1. C5H3At2N (No. 42): optB88-vdW computed lowest direct bandgap 2.826 eV
2. ZnSn2O3 (No. 99): HSE06+D3(BJ) computed lowest direct bandgap 2.221 eV
3. Cs4K2SbP (No. 187), uniaxial [0001] strain of +2%: hybrid DFT (HSE06) computed lowest direct bandgap 0.840 eV, strain energy per atom 0.867 meV/atom, uniaxial stress (+ tensile, − compressive) 0.292 GPa
4. Cd2Zn3Se3Te2 (No. 160), at p = 1.5 GPa: optB88-vdW (remark: doubtful: the gap is so narrow that the bands may be crossed or inverted) computed lowest direct bandgap 0.037 eV
5. Ca2AgCuS2F2 (P-4m2), on the lattice of Sr2AgCuS2F2: hybrid DFT (HSE06) computed lowest direct bandgap 2.085 eV, median optical excitation energy 6.800 eV
6. RbBrF2 (No. 194): hybrid DFT (HSE06) computed lowest direct bandgap 4.620 eV
7. HgAlSe (No. 187): PBE0-1/3 computed lowest direct bandgap 1.845 eV
8. ordered InP0.5As0.5(010) surface (No. 26), film thickness 21.9 Å: hybrid DFT (HSE06) computed lowest direct bandgap 1.176 eV
9. CuCoSnS4 (Imma): hybrid DFT (HSE06) computed lowest direct bandgap 1.402 eV
10. NaSrSb (P63/mmc), -0.5% uniaxial strain along [1-100]: rSCAN computed lowest direct bandgap 0.214 eV
11. Li2MgZnBi2 (P-4m2), on the lattice of Li2MgZnSb2: LC-ωPBE computed lowest direct bandgap 4.668 eV
12. La2Ga2O2Se3S (No. 26): HISS computed lowest direct bandgap 3.117 eV